Formula	Symmetry	Case	Method	Surface energy γ [J/m^2]
hexagonal BaPt3Au2	P6/mmm	(10-10) slab	r²SCAN	1.25
tetragonal DyMn2Ge2	I4/mmm	(100) slab, slab thickness = 7.8 Å	GGA-PBEsol	1.86